{"formula": "Rb₂GaTiBr₆", "sg": "P2₁/c, no. 14", "xc": "r²SCAN+U+rVV10", "net magnetic moment μ [μB per atom]": 0.00}
{"formula": "Cu2Sb-type MnAlGe", "sg": "P4/nmm", "case": "-2% biaxial strain in the (110) plane", "lab value": "unstrained MnAlGe (Cu2Sb type, P4/nmm): saturation moment per atom = 0.567 μB (spontaneous moment)", "xc": "HSE12", "net magnetic moment μ [μB per atom]": 1.24}
{"formula": "TiVZn₄", "sg": "P4/mmm, no. 123", "xc": "r2SCAN", "net magnetic moment μ [μB per atom]": 0.00}
{"formula": "RbZnCrF₆", "sg": "P312, no. 149", "xc": "rMGGAC", "net magnetic moment μ [μB per atom]": 0.33}